Calculated properties

r²SCAN+rVV10 gives Pt6Ru2Cr (C2/m) (remark: not the ground state; doubtful) a total spin moment of 0.46 μB per formula unit. DFT (r2SCAN) predicts that Mo4AlTe4Se4 (F-43m) has a net magnetic moment of 1.00 μB per formula unit. r²SCAN+SOC predicts that CuPd3Fe2 (P4/mmm) has a magnetic moment per formula unit of 7.22 μB. BEEF-vdW predicts that FePd4In5 (P4/mmm) (remark: another spin order may be lower) has a net magnetic moment per formula unit of 2.35 μB. r²SCAN+rVV10 gives Ba3AsBr3 (Pmmm) a magnetic moment of 0.00 μB/formula unit. AM05 predicts that Ni2CoFe (Cm) (remark: another spin order may be lower) has a magnetic moment of 5.26 μB/formula unit. DFT (r2SCAN) predicts that Ti7Pt8AlSi8 (F-43m) has a total magnetic moment of 0.00 μB/formula unit. r²SCAN+U gives Al2Ni9Zn11Li2O24 (P-3m1) a net magnetic moment of 0.00 μB/formula unit. DFT-PBE predicts that Re3Mn3In2C2 (P4mm) (remark: not the ground state) has a magnetic moment per formula unit of 7.04 μB. HSEsol predicts that Mo2PrKO8 (C2/c) (remark: 4f moments left out) has a total spin moment per formula unit of 0.00 μB. DFT-PBE predicts that Ba2BiScO6 (C2/m) has a net magnetic moment of 0.00 μB per formula unit. DFT (r2SCAN) gives SnGd2CaC (P4/mmm) a net moment of 0.00 μB/formula unit.